Calculated properties

When Si4GeC3 [P-43m] ((001)-plane biaxial strain: +1.6%, cell clamped out of plane) is calculated with r2SCAN, the lowest optical-branch frequency at the BZ center (negative for an imaginary mode) is 216.3 cm⁻¹.

We ran MACE-MPA-0 (machine-learned potential) on Ca2O2Cl3 [C2/m] (remark: doubtful: it relaxed to a cell whose proportions differ from the given one's by over 8%) and found that its lowest optical-branch frequency at the BZ center (negative for an imaginary mode) is 77.76 cm⁻¹.

We ran PET-OMAD-S (machine-learned potential) on K2Ag2SeTe [P-6m2] and found that its lowest optical-branch frequency at the BZ center (negative for an imaginary mode) is 37.14 cm⁻¹.

When L12 Pd3Sn [Pm-3m] (+1.2% biaxial strain in the (001) plane) is calculated with r2SCAN, the lowest optical-branch frequency at the BZ center (negative for an imaginary mode) is 96.47 cm⁻¹.

When K2CdO2 [I4/mmm] is calculated with r2SCAN, the lowest optical-branch frequency at the BZ center (negative for an imaginary mode) is 78.09 cm⁻¹, the lattice thermal conductivity (κxx + κyy + κzz)/3 at 300 K is 3.207 W m-1 K-1, the κph(300 K) perpendicular to the c axis is 2.763 W m-1 K-1, the c-axis lattice thermal conductivity at 300 K is 4.095 W m-1 K-1 and the directionally averaged lattice thermal conductivity at 300 K without isotope scattering is 3.240 W m-1 K-1.

When Pt4S7Te [R3m] (in the Mo4S7Te lattice) is calculated with r2SCAN, the lowest optical-branch frequency at the BZ center (negative for an imaginary mode) is 79.32 cm⁻¹.

We ran PET-OMat-S (machine-learned potential) on ScInAl2N4 [R3m] and found that its lowest optical-branch frequency at the BZ center (negative for an imaginary mode) is 115.1 cm⁻¹.

When RhPdBi [P4/nmm] is calculated with PBEsol, the lowest optical-branch frequency at the BZ center (negative for an imaginary mode) is 64.08 cm⁻¹.

When AgInCl4 [I-4] (under 1.5 GPa) is calculated with PET-MAD-S 1.6+D3(BJ) (machine-learned potential), the lowest optical-branch frequency at the BZ center (negative for an imaginary mode) is 39.00 cm⁻¹.

We ran r2SCAN on TiTaMnNi [F-43m] ((001)-plane biaxial strain: -1%) and found that its lowest optical-branch frequency at the BZ center (negative for an imaginary mode) is 172.8 cm⁻¹.

We ran PBEsol on SnGeSi4 [I-4m2] (shear strain of +2.4% between the [110] and [001] directions) and found that its lowest optical-branch frequency at the BZ center (negative for an imaginary mode) is 75.25 cm⁻¹.

We ran rVV10 on Pt5S3Se5Te2 [P3m1] ((0001)-plane biaxial strain: -2%) and found that its lowest optical-branch frequency at the BZ center (negative for an imaginary mode) is 12.06 cm⁻¹.